Calculated properties

| Formula | Symmetry | Functional | DD-r²SCANH Eg(min. direct) − Eg(fundamental) [eV] |
|---|---|---|---|
| ilmenite-type KSbO3 | - | DD-r2SCANH with spin-orbit coupling | 0.18 |
| Ag2CdSnSeS3 | Cm | DD-r2SCANH with spin-orbit coupling | 0.00 |